formula & space group & functional & lowest Γ-point phonon frequency excluding acoustic modes (imaginary reported as negative) [cm-1] \\
\hline
orthorhombic BaPb4Se5 & #71 & DFT (PBEsol) & 29.55 \\